With r2SCAN+rVV10, we obtain for amorphous (ZnO)0.478(SnO2)0.411(In2O3)0.111 (remark: a learned potential made the glass) a specific mass of 6.39 g/cm3.
Calculations on amorphous Sb31Ge11S33Se25 with r2SCAN+rVV10 (remark: a learned potential made the glass) yield a gravimetric density of 4.346 g/cm3, a Young's modulus of elasticity of 18.421 GPa, a mean coordination number (MCN) of 2.583, an average bond length of 2.503 Å and a ΔEf of -0.194 eV per atom.
Calculations on amorphous Co55Zr8B19P18 with r2SCAN meta-GGA (remark: a learned potential made the glass) yield a specific mass of 7.33 g/cm3.
In experiments on MgNb2O6 (magnocolumbite, Pbcn), the density is 4.99 g/cm³. With r2SCAN+rVV10, we obtain for tetragonal magnesium niobate (P42/mnm) a volumetric mass density of 4.99 g/cm3, an energy relative to competing phases of 37 meV/atom and an E_coh of 6.61 eV per atom.
With r2SCAN+rVV10, we obtain for orthorhombic InSbSeS2 (Pnma) a volumetric mass density of 5.09 g/cm3, an energy relative to competing phases of 0 meV/atom and an E_coh of 3.38 eV per atom.
Calculations on orthorhombic Ti3InO (Cmcm) with r2SCAN meta-GGA yield a volumetric mass density of 6.13 g/cm3, an energy relative to competing phases of 26 meV/atom, an E_coh of 5.13 eV per atom and an electronic DOS g(EF) of 0.53 per eV per atom.
With r2SCAN meta-GGA, we obtain for trigonal MnVWTe6 (P3m1) a volumetric mass density of 7.01 g/cm3, an energy relative to competing phases of 78 meV/atom, an E_coh of 3.55 eV per atom and an electronic DOS g(EF) of 0.16 per eV per atom.
Calculations on amorphous Al40Hf30Si30 oxide with r2SCAN+rVV10 (remark: a learned potential made the glass) yield a specific mass of 4.90 g/cm3.
With r2SCAN+rVV10, we obtain for amorphous Al56Hf29La15 oxynitride with 13% N (remark: a learned potential made the glass) a specific mass of 5.90 g/cm3.
With r2SCAN meta-GGA, we obtain for orthorhombic Al2STe2 (Imm2) a volumetric mass density of 3.826 g/cm3, a cell parameter a of 4.147 Å and a c of 5.921 Å.
With rev-vdW-DF2, we obtain for Cu3Ga3Al2(NH3)2Se9 (C2) a volumetric mass density of 4.35 g/cm3 and an energy relative to competing phases of -14 meV/atom.
Calculations on triclinic NiSb3O6 (P-1) with r2SCAN+U+rVV10 yield a volumetric mass density of 5.89 g/cm3 and an energy relative to competing phases of 63 meV/atom.
With r2SCAN+rVV10, we obtain for amorphous Ga40Sn36Zn24 oxide (remark: a learned potential made the glass) a gravimetric density of 5.922 g/cm3, a Young's modulus of elasticity of 116.098 GPa, a mean coordination of the cations of 4.979, an average bond length of 1.987 Å and a ΔEf of -1.819 eV per atom.
With r2SCAN meta-GGA, we obtain for tetragonal Sn5O8 (P42/m) a volumetric mass density of 6.42 g/cm3 and an E_coh of 4.68 eV per atom.
Calculations on amorphous Co60Ni12B28 with r2SCAN meta-GGA (remark: a learned potential made the glass) yield a specific mass of 8.13 g/cm3.
Calculations on amorphous Si70Al30 oxynitride with 20% N with r2SCAN+rVV10 (remark: a learned potential made the glass) yield a gravimetric density of 2.547 g/cm3, a Young's modulus of elasticity of 100 GPa, a mean coordination of the cations of 4.01, an average bond length of 1.695 Å and a ΔEf of -2.56 eV per atom.
Calculations on Ta2TiFe3Co3Si3 (Imm2) with r2SCAN meta-GGA yield a volumetric mass density of 9.595 g/cm3, a mean NN distance of 2.488 Å, a cell parameter a of 4.090 Å, a lattice parameter b of 12.27 Å, a c of 5.783 Å and an average distance from Ti to its 8 nearest neighbors of 2.493 Å.
With r2SCAN+rVV10, we obtain for amorphous (GeO2)0.4(ZrO2)0.4(HfO2)0.2 (remark: a learned potential made the glass) a gravimetric density of 5.738 g/cm3, a Young's modulus of elasticity of 113.678 GPa, a mean coordination of the cations of 5.574, an average bond length of 2.019 Å and a ΔEf of -2.896 eV per atom.
With r2SCAN+rVV10, we obtain for Er(OH)Se (P21/c) a volumetric mass density of 7.11 g/cm3 and an energy relative to competing phases of -4 meV/atom.
Calculations on orthorhombic Mn3Po2Te (Pmmn) with r2SCAN+rVV10 yield a volumetric mass density of 6.55 g/cm3, an energy relative to competing phases of 0 meV/atom and an E_coh of 3.38 eV per atom.
Measurements on Ag3PO4 (P-43n) find a density of 6.37 g/cm³. Calculations on Ag3PO4 (P-43n) with r2SCAN meta-GGA yield a volumetric mass density of 6.37 g/cm3, an energy relative to competing phases of 12 meV/atom and an E_coh of 4.14 eV per atom.
With r2SCAN meta-GGA, we obtain for rhombohedral BaCd2(PO4)2 (R-3) a volumetric mass density of 5.36 g/cm3, an energy relative to competing phases of 17 meV/atom and an E_coh of 4.99 eV per atom.
With r2SCAN+rVV10, we obtain for Sb2Te2O7 (C2/m) a volumetric mass density of 5.79 g/cm3.
Calculations on monoclinic Y6P3TeSe2 (C2/m) with r2SCAN meta-GGA yield a volumetric mass density of 5.189 g/cm3, a mean NN distance of 2.817 Å, a cell parameter a of 7.037 Å, a lattice parameter b of 12.19 Å, a c of 7.198 Å and a β (conventional cell) of 109.0 deg.
With r2SCAN meta-GGA, we obtain for orthorhombic B4PNSb2 (Pmm2) a volumetric mass density of 5.233 g/cm3, a mean NN distance of 2.008 Å, a cell parameter a of 3.341 Å, a lattice parameter b of 3.343 Å, a c of 9.423 Å and a ⟨dNN⟩ (N site, 4-fold coordination) of 1.866 Å.
With r2SCAN+rVV10, we obtain for amorphous (ZnO)0.687(GeO2)0.287(Al2O3)0.026 (remark: a learned potential made the glass) a specific mass of 5.03 g/cm3.
Calculations on trigonal Ti3C (P-3m1) with r2SCAN meta-GGA yield a volumetric mass density of 4.46 g/cm3, an E_coh of 5.92 eV per atom and an electronic DOS g(EF) of 0.546 per eV per atom.
Calculations on monoclinic Ta2Mo3Te10 (C2/m) with r2SCAN+D4 yield a volumetric mass density of 8.05 g/cm3, an energy relative to competing phases of 25 meV/atom and an electronic DOS g(EF) of 0.31 per eV per atom.
With r2SCAN meta-GGA, we obtain for tetragonal MgMnGe (P4/nmm) a volumetric mass density of 4.79 g/cm3, an energy relative to competing phases of -36 meV/atom, an E_coh of 3.24 eV per atom and an electronic DOS g(EF) of 0.29 per eV per atom.
Calculations on amorphous Zr36Hf26Nb23Sr15 oxide with r2SCAN+rVV10 (remark: a learned potential made the glass) yield a specific mass of 6.09 g/cm3.
Calculations on orthorhombic Rh4PdNi (Amm2) with r2SCAN meta-GGA yield a volumetric mass density of 11.60 g/cm3, a mean NN distance of 2.665 Å, a cell parameter a of 4.327 Å, a lattice parameter b of 2.710 Å, a c of 14.08 Å and a ⟨dNN⟩ (Rh site, 12-fold coordination) of 2.693 Å.
Calculations on amorphous Si0.64Al0.27Ca0.09O1.226N0.366 with r2SCAN+rVV10 (remark: a learned potential made the glass) yield a specific mass of 2.72 g/cm3.